Computed values

formula	space group	method	undoped conductivity over relaxation time (best conducting, 300 K) [×10¹⁸ per Ω m s]	undoped conductivity over relaxation time (best conducting, 600 K) [×10¹⁸ per Ω m s]	undoped conductivity over relaxation time (best conducting, 900 K) [×10¹⁸ per Ω m s]	undoped conductivity over relaxation time (second, 300 K) [×10¹⁸ per Ω m s]	undoped conductivity over relaxation time (second, 600 K) [×10¹⁸ per Ω m s]	undoped conductivity over relaxation time (second, 900 K) [×10¹⁸ per Ω m s]
NiNb$_2$Se$_2$S$_4$	C2/m, No. 12	HSE06 + spin-orbit coupling	220	220	220	30	29	28